Calculated properties

ZrPN3 (C2/c) by DFT-r2SCAN -> static dielectric constant 20.5